Calculated properties

crystal	space group	functional	electron occupation of the 3p subshell per potassium atom	occupied K 3p band centre relative to the VBM [eV]	electron occupation of the 5s subshell per antimony atom	occupied Sb 5s band centre relative to the VBM [eV]	electron occupation of the 5p subshell per antimony atom	electron occupation of the 5s subshell per tellurium atom
KMgSbTe3	P21/m	r2SCAN+rVV10	6.0	-14.08	1.9	-8.37	2.7	1.9